With DFT-HSE06, we obtain for Pb₅C₂Ge₂Sn [R3m, no. 160] a formation energy per atom of 0.91 eV atom⁻¹.
With DFT-r2SCAN, we obtain for Nb₄Mo₂Ga₃C₃ [C2/c, no. 15] a formation energy per atom of -0.46 eV atom⁻¹.
With DFT-r2SCAN, we obtain for Ru4ZnSi3 [Im-3m] a formation energy per atom of -0.51 eV atom⁻¹.
With DFT-r2SCAN, we obtain for FrSc(SeO₄)₂ [P3̄, no. 147] a formation energy per atom of -1.65 eV atom⁻¹.